Q: What does DFT-r2SCAN give for Sn₄Zr₉N₆ (space group R3̄m, #166)?
A: The unit cell volume (hexagonal axes, Z = 3) is 908.0 Å³.

Q: What does rev-vdW-DF2 give for Sn₃Zr₂S₆Se₄ (space group P3m1, #156)?
A: The unit cell volume is 360.7 Å³ and the number of atoms in the cell is 15.

Task: estimate the SevenNet-l3i5+D3(BJ) (machine-learned potential) result for C₆H₆BrNO (space group P2₁, #4).
Answer: unit cell volume (30 atoms) 311.0 Å³

Q: What does optB88-vdW give for monoclinic NaSbS₂ (space group C2/c, #15)?
A: The volume of the conventional unit cell (16 atoms) is 384.6 Å³ and the volume per atom is 24.04 Å³.

Task: estimate the DFT-HSE06 result for SnAgCuBaS₃Se (space group P1, #1).
Answer: unit cell volume (8 atoms) 206.1 Å³ and volume per atom 25.77 Å³

Q: What does DFT-PBEsol give for Al₃PtNb₂ (space group Cmmm, #65)?
A: The unit cell volume (Z = 2) is 188.3 Å³.

Task: estimate the PBE+D3(BJ) result for BiSbSTe₂ (space group R3m, #160).
Answer: volume of the unit cell (hexagonal axes, Z = 3) 444.0 Å³ and volume per atom 29.60 Å³

Q: What does SevenNet-l3i5 (machine-learned potential) give for kesterite CdCu₂GeSe₄?
A: The cell volume V is 383.7 Å³ and the number of atoms in the cell is 16.

Q: What does r2SCAN-L give for Be₅SSe₄ (space group R3m, #160)?
A: The cell volume (hexagonal axes) is 498.5 Å³, the number of formula units Z is 3 and the volume per atom is 16.62 Å³.

Task: estimate the AM05 result for Nb₂Ta₂CN (space group P3m1, #156).
Answer: volume of the conventional unit cell 80.75 Å³ and number of atoms in the cell 6

Task: estimate the DFT-PBEsol result for TaSi₃Ge₄ (space group R3m, #160).
Answer: cell volume V (hexagonal axes) 526.5 Å³ and number of formula units Z 3

Task: estimate the BEEF-vdW result for CuLaMg₂Ba (space group P4/mmm, #123).
Answer: volume of the unit cell (Z = 1) 157.5 Å³ and volume per atom 31.51 Å³

Task: estimate the SevenNet-l3i5 (machine-learned potential) result for Sc2AsSb (space group R-3m).
Answer: cell volume V (hexagonal axes) 275.5 Å³ and number of atoms in the cell 12

Q: What does BLYP give for Al₃CoIr₂Ti₃ (space group P6̄2m, #189)?
A: The volume of the conventional unit cell is 138.6 Å³ and the number of atoms in the cell is 9.

Task: estimate the DFT-r2SCAN result for LiPtAs (space group P213).
Answer: unit cell volume 222.5 Å³, number of atoms in the cell 12 and volume per atom 18.54 Å³

Task: estimate the DFT-r2SCAN result for Ba2GeO4 (space group Pnma).
Answer: unit cell volume 474.6 Å³ and number of formula units Z 4

Task: estimate the rev-vdW-DF2 result for Sc₂Ge₂S₅ (space group P3̄m1, #164).
Answer: unit cell volume 186.0 Å³ and number of formula units Z 1

Q: What does SevenNet-l3i5+D3(BJ) (machine-learned potential) give for Y2NBr3 (space group C2/m)?
A: The cell volume V is 612.0 Å³ and the number of atoms in the cell is 24.

Task: estimate the PET-OMAD-S (machine-learned potential) result for RbKAuAs (space group P21/m).
Answer: volume of the conventional unit cell (Z = 2) 241.7 Å³

Q: What does DFT-PBEsol give for Pb2Zn3S3Te2 (space group R3m)?
A: The unit cell volume (hexagonal axes) is 823.4 Å³ and the number of atoms in the cell is 30.

Task: estimate the PBE+U result for GaNi₃Li₂O₆ (space group C2, #5).
Answer: cell volume 435.8 Å³, number of atoms in the cell 48 and volume per atom 9.080 Å³

Q: What does PET-OMat-S (machine-learned potential) give for FeSeO₄ (space group Cmcm, #63) (remark: not the ground state; doubtful: it relaxed to a cell whose proportions differ from the given one's by over 8%)?
A: The cell volume is 287.1 Å³ and the number of formula units Z is 4.

Task: estimate the SevenNet-l3i5 (machine-learned potential) result for ZrK₂F₆ (space group C2/c, #15).
Answer: unit cell volume 550.2 Å³ and number of formula units Z 4

Q: What does DFT-r2SCAN give for Ni₃CaO₆ (space group C2/m, #12)?
A: The volume of the conventional unit cell (20 atoms) is 227.4 Å³ and the volume per atom is 11.37 Å³.